Simulation summary

TlSr2PoO6 [P21/c, monoclinic]; r²SCAN; magnetic moment 0.00 μB/atom
LiAlSiS4 [I-4, tetragonal]; r2SCAN+rVV10; magnetic moment 0.00 μB/atom
MgZnO2 [P4/mmm]; r²SCAN; magnetic moment 0.00 μB/atom
LiLuF4 (lithium lutetium fluoride) [I4/mcm, tetragonal]; r²SCAN; magnetic moment 0.00 μB/atom